DFT results

| formula | space group | system | method | remark | result |
|---|---|---|---|---|---|
| Zn3Cu2La | P6/mmm | - | r2SCAN | - | field gradient Vzz (La) 3.40 ×10²¹ V/m²; field gradient's asymmetry (La) 0.00; quadrupole coupling size (La) 16.9 MHz; highest NQR line (La) 3.63 MHz; field gradient Vzz (Cu) -3.01 ×10²¹ V/m²; field gradient's asymmetry (Cu) 0.00 |
| 1T-hafnium(IV) selenide | - | under 3 GPa | r2SCAN+D3(BJ) | - | lowest optical phonon at the zone centre (negative if imaginary) 113.2 cm⁻¹ |
| C16H26Co2O4P2 | P-1 | - | r2SCAN+rVV10 | - | shear modulus 4.9 GPa; Young's modulus 12.7 GPa; Poisson ratio 0.29; density 1.56 g/cm³; hydrostatic bulk modulus 9.8 GPa; universal anisotropy index 1.2 |
| HgLa2O2S2 | P42/nmc | - | r2SCAN | - | electrons per atom (filled shells, La 5d) 1.3; band centre from the valence band top (filled shells, La 5d) -2.81 eV; electrons per atom (filled shells, La 4f) 0.2; band centre from the valence band top (filled shells, La 4f) -1.91 eV; electrons per atom (filled shells, Hg 5d) 9.9; band centre from the valence band top (filled shells, Hg 5d) -6.29 eV |
| digallium pentatelluride | Cmc21 | V_Te, 4a site at (0, 0.14, 0.57) | r2SCAN+rVV10 with HSE06 band edges | further charges may be stable | zero phonon line (hole capture at charge -2) 0.94 eV; relaxation energy (hole capture at charge -2) 0.49 eV; mean phonon energy (hole capture at charge -2) 8 meV; lower bound on the Huang Rhys factor (hole capture at charge -2) 60.7; classical barrier to nonradiative capture (hole capture at charge -2) 0.11 eV; emission peak if radiative (hole capture at charge -2) 0.45 eV |
| Zn6Gd2Ge3 | P-62m | - | r2SCAN | - | electrons per atom (filled shells, Ge 4s) 1.5; band centre from the Fermi level (filled shells, Ge 4s) -9.45 eV; electrons per atom (filled shells, Ge 4p) 3.7; band centre from the Fermi level (filled shells, Ge 4p) -3.44 eV |
| SrLa5Al3 | P63/mcm | - | r2SCAN | - | field gradient Vzz (Sr) 2.69 ×10²¹ V/m²; field gradient's asymmetry (Sr) 0.00; quadrupole coupling size (Sr) 19.9 MHz; highest NQR line (Sr) 3.31 MHz; field gradient Vzz (Al) -0.49 ×10²¹ V/m²; field gradient's asymmetry (Al) 0.65 |
| C11H20N2O4 | P-1 | - | r2SCAN+rVV10 | - | bulk modulus 15 GPa |
| V2AlC (0001) (P63/mmc)/KPrTe2 (10-14) (R-3m) | - | - | r2SCAN+rVV10 with HSE06 band edges | this method failed a lab check: a barrier's change between two metals on one substrate; 4f levels left out | electron barrier 0.18 eV; hole barrier 1.42 eV |
| Ag7Se | Fm-3m | - | r2SCAN | - | electrons per atom (filled shells, Ag 4d) 9.9; band centre from the Fermi level (filled shells, Ag 4d) -4.73 eV; electrons per atom (filled shells, Se 4p) 4.6; band centre from the Fermi level (filled shells, Se 4p) -4.12 eV |
| KGdF4 | Pnma | - | r2SCAN | - | site moments (Gd) 6.86 μB |
| R-3m PtCoO2(0001) on R-3c Al2O3(0001) | - | - | r2SCAN+rVV10 | - | shortest distance across 2.34 Å; interface dipole 2.83 eV |